Simulation summary

KNaThBr6 in P-31c
functional: r2SCAN+rVV10
electron density of states mass: 35 m_e
effective density of conduction states at 300 K: 5.3e+21 per cm³
distance to the next conduction band: 0.00 eV
hole mass: 9.8 m_e
hole density of states mass: 24 m_e
effective density of valence states at 300 K: 3e+21 per cm³

Li4CrTaO6 in C2
functional: r2SCAN+U
electron density of states mass: 2.8 m_e
effective density of conduction states at 300 K: 1.2e+20 per cm³
distance to the next conduction band of its spin: 0.11 eV
hole mass: 34 m_e
hole density of states mass: 26 m_e
effective density of valence states at 300 K: 3.4e+21 per cm³

KV2(PO4)3 in Cc
functional: r2SCAN+U
electron density of states mass: 5.1 m_e
effective density of conduction states at 300 K: 2.9e+20 per cm³
distance to the next conduction band of its spin: 0.00 eV
distance to the conduction bottom of the other spin: 0.86 eV
hole mass: 16 m_e
hole density of states mass: 8.9 m_e

Bi3PoCl7 in P3m1
functional: r2SCAN+rVV10
electron density of states mass: 0.68 m_e
effective density of conduction states at 300 K: 1.4e+19 per cm³
distance to the next conduction band: 0.41 eV
hole mass: 3.6 m_e
hole density of states mass: 5.3 m_e
effective density of valence states at 300 K: 3.1e+20 per cm³

C22H34Cu2I2O4S4 in C2/m
functional: r2SCAN+rVV10
electron density of states mass: 8.0 m_e
effective density of conduction states at 300 K: 5.6e+20 per cm³
distance to the next conduction band: 0.40 eV
hole mass: 33 m_e
hole density of states mass: 12 m_e
effective density of valence states at 300 K: 1e+21 per cm³

C9H20ClO3PV in P-1
functional: r2SCAN+rVV10
electron density of states mass: 10 m_e
effective density of conduction states at 300 K: 8.2e+20 per cm³
distance to the next conduction band of its spin: 0.03 eV
distance to the conduction bottom of the other spin: 0.23 eV
hole density of states mass: 15 m_e
effective density of valence states at 300 K: 1.4e+21 per cm³

C28H18N6 in P-1
functional: r2SCAN+rVV10
electron density of states mass: 1.7 m_e
effective density of conduction states at 300 K: 5.4e+19 per cm³
distance to the next conduction band: 2.45 eV
hole mass: 2.9 m_e
hole density of states mass: 4.5 m_e
effective density of valence states at 300 K: 2.4e+20 per cm³

Ba3P3O10Br in P212121
functional: r2SCAN
electron density of states mass: 0.49 m_e
effective density of conduction states at 300 K: 8.7e+18 per cm³
distance to the next conduction band: 0.41 eV
hole mass: 19 m_e
hole density of states mass: 13 m_e
effective density of valence states at 300 K: 1.2e+21 per cm³

Rb2Cu2NpTe4 in C2/m
functional: r2SCAN+rVV10
electron density of states mass: 4.5 m_e
effective density of conduction states at 300 K: 2.4e+20 per cm³
distance to the next conduction band of its spin: 0.04 eV
hole mass: 0.98 m_e
hole density of states mass: 3.6 m_e
effective density of valence states at 300 K: 1.7e+20 per cm³

ordered VI0.5Br2.5 in P1
functional: r2SCAN+U+rVV10
electron density of states mass: 19 m_e
effective density of conduction states at 300 K: 2.2e+21 per cm³
distance to the next conduction band of its spin: 0.01 eV
hole mass: 4.7 m_e
hole density of states mass: 6.9 m_e
effective density of valence states at 300 K: 4.6e+20 per cm³

Li4CrSbO6 in C2
functional: r2SCAN+U
electron density of states mass: 0.87 m_e
effective density of conduction states at 300 K: 2e+19 per cm³
distance to the next conduction band of its spin: 0.28 eV
hole mass: 8.7 m_e
hole density of states mass: 12 m_e
effective density of valence states at 300 K: 1e+21 per cm³

Li2NpMo2O10 in P-1
functional: r2SCAN
electron density of states mass: 7.4 m_e
effective density of conduction states at 300 K: 5e+20 per cm³
distance to the next conduction band of its spin: 0.03 eV
distance to the conduction bottom of the other spin: 0.33 eV
hole density of states mass: 27 m_e
effective density of valence states at 300 K: 3.6e+21 per cm³

LiSr2PuSe4 in P2/m
functional: r2SCAN+rVV10
electron density of states mass: 9.7 m_e
effective density of conduction states at 300 K: 7.6e+20 per cm³
distance to the next conduction band of its spin: 0.23 eV
hole mass: 2.8 m_e
hole density of states mass: 3.0 m_e
effective density of valence states at 300 K: 1.3e+20 per cm³

KV3O7 in C2/m
functional: r2SCAN+U
electron density of states mass: 9.4 m_e
effective density of conduction states at 300 K: 7.2e+20 per cm³
distance to the next conduction band of its spin: 0.00 eV
distance to the conduction bottom of the other spin: 0.25 eV
hole mass: 6.4 m_e
hole density of states mass: 8.2 m_e

Ca3Si2As4 in C2/c
functional: r2SCAN
electron density of states mass: 0.83 m_e
effective density of conduction states at 300 K: 1.9e+19 per cm³
distance to the next conduction band: 0.83 eV
hole mass: 0.46 m_e
hole density of states mass: 0.61 m_e
effective density of valence states at 300 K: 1.2e+19 per cm³

La18Ni12O41 in Cm
functional: r2SCAN+U
electron density of states mass: 3.1 m_e
effective density of conduction states at 300 K: 1.3e+20 per cm³
distance to the next conduction band of its spin: 0.00 eV
hole mass: 3.0 m_e
hole density of states mass: 5.5 m_e
effective density of valence states at 300 K: 3.2e+20 per cm³

Bi2MnSe4 in Fd-3m
functional: r2SCAN+rVV10
electron density of states mass: 0.50 m_e
effective density of conduction states at 300 K: 8.9e+18 per cm³
distance to the next conduction band of its spin: 0.25 eV
hole mass: 1.2 m_e
hole density of states mass: 5.7 m_e
effective density of valence states at 300 K: 3.4e+20 per cm³

Cu3TaTe2Se2 in Cmm2
functional: r2SCAN+rVV10
electron density of states mass: 1.4 m_e
effective density of conduction states at 300 K: 4.3e+19 per cm³
distance to the next conduction band: 0.46 eV
hole mass: 0.52 m_e
hole density of states mass: 0.52 m_e
effective density of valence states at 300 K: 9.5e+18 per cm³

KRu(PO4)2 in P-1
functional: r2SCAN
electron density of states mass: 9.3 m_e
effective density of conduction states at 300 K: 7.2e+20 per cm³
distance to the next conduction band of its spin: 0.17 eV
hole mass: 2.5 m_e
hole density of states mass: 5.3 m_e
effective density of valence states at 300 K: 3e+20 per cm³

YZr9O20 in P1
functional: r2SCAN
electron density of states mass: 8.9 m_e
effective density of conduction states at 300 K: 6.6e+20 per cm³
distance to the next conduction band of its spin: 3.57 eV
distance to the conduction bottom of the other spin: 3.60 eV
hole mass: 4.2 m_e
hole density of states mass: 9.5 m_e

Fr4PtS in P4/mmm
functional: r2SCAN
electron density of states mass: 0.34 m_e
effective density of conduction states at 300 K: 4.9e+18 per cm³
distance to the next conduction band: 1.65 eV
hole mass: 6.6 m_e
hole density of states mass: 12 m_e
effective density of valence states at 300 K: 1.1e+21 per cm³

C17H13NO4Ti in P21
functional: r2SCAN+rVV10
electron density of states mass: 6.5 m_e
effective density of conduction states at 300 K: 4.1e+20 per cm³
distance to the next conduction band: 0.00 eV
hole mass: 10 m_e
hole density of states mass: 14 m_e
effective density of valence states at 300 K: 1.3e+21 per cm³

Hf3N4 in R-3m
functional: r2SCAN
electron density of states mass: 1.9 m_e
effective density of conduction states at 300 K: 6.5e+19 per cm³
distance to the next conduction band: 2.17 eV
hole mass: 0.44 m_e
hole density of states mass: 0.43 m_e
effective density of valence states at 300 K: 7.1e+18 per cm³

CsCl2F in P4/mmm
functional: r2SCAN+rVV10
electron density of states mass: 1.6 m_e
effective density of conduction states at 300 K: 4.9e+19 per cm³
distance to the next conduction band: 3.33 eV
hole mass: 2.7 m_e
hole density of states mass: 6.7 m_e
effective density of valence states at 300 K: 4.3e+20 per cm³

BaCuCm2O5 in P4/mbm
functional: r2SCAN
electron density of states mass: 6.4 m_e
effective density of conduction states at 300 K: 4.1e+20 per cm³
distance to the next conduction band of its spin: 1.71 eV
hole mass: 9.6 m_e
hole density of states mass: 9.8 m_e
effective density of valence states at 300 K: 7.7e+20 per cm³

Li15(NH)7(NH2) in Pc
functional: r2SCAN
electron density of states mass: 0.60 m_e
effective density of conduction states at 300 K: 1.2e+19 per cm³
distance to the next conduction band: 0.63 eV
hole mass: 4.9 m_e
hole density of states mass: 4.1 m_e
effective density of valence states at 300 K: 2.1e+20 per cm³

KNa2TlI4 in P2/m
functional: r2SCAN+rVV10
electron density of states mass: 0.73 m_e
effective density of conduction states at 300 K: 1.6e+19 per cm³
distance to the next conduction band: 0.47 eV
hole mass: 1.3 m_e
hole density of states mass: 3.1 m_e
effective density of valence states at 300 K: 1.4e+20 per cm³

C9H22ClNO6 in P-1
functional: r2SCAN+rVV10
electron density of states mass: 2.5 m_e
effective density of conduction states at 300 K: 9.6e+19 per cm³
distance to the next conduction band: 0.20 eV
hole mass: 28 m_e
hole density of states mass: 16 m_e
effective density of valence states at 300 K: 1.6e+21 per cm³

Li3Sr2MoO6 in C2/m
functional: r2SCAN+U
electron density of states mass: 17 m_e
effective density of conduction states at 300 K: 1.7e+21 per cm³
distance to the next conduction band of its spin: 0.08 eV
hole density of states mass: 18 m_e
effective density of valence states at 300 K: 1.9e+21 per cm³
distance to the next valence band of its spin: 1.77 eV

Ba2UO4 in Pbam
functional: r2SCAN+U
electron density of states mass: 0.74 m_e
effective density of conduction states at 300 K: 1.6e+19 per cm³
distance to the next conduction band of its spin: 0.26 eV
hole mass: 8.9 m_e
hole density of states mass: 9.4 m_e
effective density of valence states at 300 K: 7.2e+20 per cm³

AcOF in R-3m
functional: r2SCAN
electron density of states mass: 0.39 m_e
effective density of conduction states at 300 K: 6.2e+18 per cm³
distance to the next conduction band: 1.81 eV
hole mass: 2.1 m_e
hole density of states mass: 6.6 m_e
effective density of valence states at 300 K: 4.2e+20 per cm³

RhVO4 in Cmcm
functional: r2SCAN
electron density of states mass: 2.0 m_e
effective density of conduction states at 300 K: 7.4e+19 per cm³
distance to the next conduction band: 0.55 eV
hole mass: 1.8 m_e
hole density of states mass: 3.5 m_e
effective density of valence states at 300 K: 1.7e+20 per cm³